Simulation summary

Formula & Space group & Case & Theory & Work function [eV] \\
\hline
Al$_8$Si(110) slab & I4/mmm & terminated by 3 Al, with Al$_2$Si beneath & r²SCAN & 4.34 \\
Co$_2$FeSi(221) slab & Cmcm & - & r²SCAN & 4.88 \\
LaPt4In & F-43m & (111) surface, ending in half a plane of In over 3 Pt & r²SCAN & 4.44 \\
NiTi$_3$S$_6$(0001) slab & R-3 & Ni-terminated, with 3 S beneath & r²SCAN & 4.34 \\
Ti2CO & R-3m & (10-17) surface & r²SCAN & 3.33 \\
Mn$_5$PdPt$_4$(310) slab & C2/m & - & r²SCAN & 4.51 \\
Ba$_6$Bi$_3$O(221) slab & Cmc2$_1$ & Ba-terminated, with Ba and 2 Ba beneath & r2SCAN+rVV10 & 2.44 \\
La$_2$YMg$_6$(10-10) slab & P6/mmm & LaMg$_2$-terminated, with YMg$_2$ beneath & r²SCAN & 3.46 \\